Within r2SCAN, Pd$_{4}$Mg (space group #87) is found to have a R(450 nm) of 56 %, a R(550 nm) of 60 %, a R(633 nm) of 64 % and a R(650 nm) of 64 %.
Within r2SCAN, Au$_{9}$Ag$_{2}$Sb (space group #123) is found to have a R(450 nm) of 55 %, a R(550 nm) of 65 %, a R(633 nm) of 75 % and a R(650 nm) of 77 %.